CaMgIr2Ga2 (space group P-3m1, #164) by r2SCAN -> resistivity × MFP, worst axis 50.9 ×10⁻¹⁶ Ω m²
L12 scandium trialuminide (space group Pm-3m, #221) by r2SCAN -> bulk resistivity at room temperature 6.3 uOhm cm
Sr2(CN2)F2 (space group P-3m1, #164) by r2SCAN -> bulk elastic modulus 67 GPa
cubic AlSb(110) covered by cubic CaF2(110) by r²SCAN+rVV10 with HSE06 band edges -> valence band step from AlSb to CaF2 -5.69 eV, conduction band step from AlSb to CaF2 2.25 eV